| formula | symmetry | functional | result |
|---|---|---|---|
| HfWTi2Si4 | Pm | PET-MAD-S 1.6 (machine-learned potential) | unit cell volume 119.7 Å³; number of formula units Z 1; volume per atom 14.97 Å³ |
| Gd<sub>2</sub>GeO<sub>5</sub> | P2<sub>1</sub>/c, no. 14 | r2SCAN+rVV10 | volume of the unit cell (Z = 4) 431.4 Å³; volume per atom 13.48 Å³ |
| wurtzite InAs | P63mc | SevenNet-l3i5 (machine-learned potential) | cell volume V (4 atoms) 118.2 Å³ |
| ZnAl<sub>2</sub>O<sub>4</sub> spinel | - | SevenNet-0 (machine-learned potential) | volume of the conventional unit cell 546.9 Å³; number of formula units Z 8 |
| Ca<sub>2</sub>Cu<sub>3</sub>Si<sub>5</sub> | Pm, no. 6 | r2SCAN | unit cell volume (Z = 1) 163.9 Å³ |
| GeSi<sub>11</sub> | Pmm2, no. 25 | r2SCAN | conventional cell volume (12 atoms) 243.7 Å³ |
| Ag<sub>2</sub>CdSiSe<sub>3</sub>S | Cm, no. 8 | r2SCAN+rVV10 | unit cell volume (Z = 2) 389.4 Å³ |
| LiPrP | P4/nmm | r2SCAN+rVV10 | volume of the unit cell 119.4 Å³; number of atoms in the cell 6 |
| La2Pt4SnGe3 | P-4m2 | r2SCAN | unit-cell volume 202.9 Å³; number of formula units Z 1; volume per atom 20.29 Å³ |
| CuGaTeS | Cc, no. 9 | r2SCAN | volume of the unit cell 361.8 Å³; number of formula units Z 4 |
| trigonal Mg<sub>3</sub>Bi<sub>2</sub> | - | r2SCAN+rVV10 | cell volume 137.9 Å³; number of formula units Z 1 |
| PrAuPb | P6<sub>3</sub>/mmc, no. 194 | r2SCAN | cell volume V 160.9 Å³; number of formula units Z 2; volume per atom 26.82 Å³ |